Calculated properties

Compound	Symmetry	Theory	Result
ZnInGaGeAs4	Pc, #7	HSE06 hybrid DFT	unit cell volume 385.9 Å³; number of atoms in the cell 16; volume per atom 24.12 Å³
SnSi5	I-4m2, #119	DFT-LDA	unit cell volume 262.9 Å³; number of atoms in the cell 12
CaYAgS3	C2/m, #12	r2SCAN meta-GGA	cell volume (24 atoms) 530.2 Å³
δ-tantalum nitride	Fm-3m, #225	optB88-vdW	cell volume (8 atoms) 86.24 Å³
AuAgSn3	C2, #5	r2SCAN meta-GGA	cell volume V 476.1 Å³; number of formula units Z 4
V4GaS8	F-43m, #216	r2SCAN meta-GGA	unit-cell volume (52 atoms) 894.5 Å³; volume per atom 17.20 Å³
InGaSe	I4/mmm, #139	r2SCAN+rVV10	unit-cell volume 292.9 Å³; number of atoms in the cell 12
HfTaNb2C4	I-4m2, #119	DFT (PBEsol)	unit cell volume 180.1 Å³; number of formula units Z 2; volume per atom 11.26 Å³
Cr2SiOSe4	C2/m, #12	r2SCAN+rVV10	unit-cell volume (Z = 8) 1370 Å³
Cu2ZnGeTe3Se	Cm, #8	DFT (PBEsol)	unit cell volume 403.6 Å³; number of atoms in the cell 16
Ba2ZrRuO6	C2/m	MACE-MPA-0 (machine-learned potential)	unit cell volume (20 atoms) 293.5 Å³; volume per atom 14.67 Å³
In4NAs3	Amm2, #38	DFT-LDA	volume of the unit cell (Z = 2) 379.3 Å³
Cd2Si2P3I3	Cm	rev-vdW-DF2	cell volume V 500.9 Å³; number of formula units Z 2; volume per atom 25.05 Å³
YSc3Ga2N6	P3m1, #156	DFT (PBEsol)	cell volume (Z = 1) 133.0 Å³
Hf3SnSe8	P-3m1, #164	PBE+D3(BJ)	unit-cell volume (12 atoms) 298.1 Å³
ordered In0.5Al0.5Pb	P4/mmm, #123	r2SCAN meta-GGA	unit cell volume (4 atoms) 108.4 Å³; volume per atom 27.09 Å³
K9Na3HgBe5F24	R3, #146	r2SCAN meta-GGA	unit cell volume (hexagonal axes) 1823 Å³; number of atoms in the cell 126; volume per atom 14.47 Å³
AlS (aluminum monosulfide)	C2/m, #12	r2SCAN+D3(BJ)	cell volume 521.8 Å³; number of atoms in the cell 24
AuIn31Te16Se32	Cm, #8	r2SCAN+rVV10	cell volume V 5363 Å³; number of formula units Z 2
NaLiCu2F6	Pc	r2SCAN meta-GGA	cell volume 225.8 Å³; number of formula units Z 2; volume per atom 11.29 Å³
ordered Mg5.75Zn0.25SbAsN2	Amm2, #38	r2SCAN meta-GGA	volume of the unit cell 1248 Å³; number of atoms in the cell 80
Fe5Be6Zn2	R-3m, #166	DFT (PBEsol)	unit cell volume (hexagonal axes, 39 atoms) 368.5 Å³; volume per atom 9.450 Å³
Hf3Zr2VN6	P3m1, #156	HISS	unit-cell volume (Z = 1) 133.9 Å³; volume per atom 11.16 Å³
SiAs2Se5	P21/c	r2SCAN meta-GGA	volume of the conventional unit cell 915.8 Å³; number of atoms in the cell 32; volume per atom 28.62 Å³
Cs3K2Sr2Ta2O8F3	C2/m, #12	PBE0	volume of the conventional unit cell (40 atoms) 951.6 Å³; volume per atom 23.79 Å³
InAg7Se4	C2/m, #12	DFT-LDA	volume of the conventional unit cell (24 atoms) 510.9 Å³
CsNa2VSe4	I-42m, #121	HSE06 hybrid DFT	unit cell volume 516.0 Å³; number of atoms in the cell 16; volume per atom 32.25 Å³
Tl6Ba6Hf4IrTa7O36	P-3m1	r2SCAN meta-GGA	cell volume 824.4 Å³; number of atoms in the cell 60; volume per atom 13.74 Å³
ordered Cd0.25Mg0.75Se0.5Te0.5	R3m, #160	HSE06 hybrid DFT	unit cell volume (hexagonal axes, 24 atoms) 732.0 Å³
Y3InN4	Pm-3m	PBE+rVV10L	unit-cell volume 114.4 Å³; number of formula units Z 1
CoB (cobalt monoboride)	Cmcm, #63	optPBE-vdW	volume of the conventional unit cell 63.14 Å³; number of atoms in the cell 8; volume per atom 7.893 Å³
W2MoO6	P-31m	DFT (PBEsol)	volume of the unit cell 96.83 Å³; number of atoms in the cell 9